First-principles data

- Ti₄Sn₂CO (P3̄m1, #164): r²SCAN DOS at E_F 0.60 per eV per atom
- Sc₃Bi (I4/mmm, #139): r²SCAN DOS at E_F 0.54 per eV per atom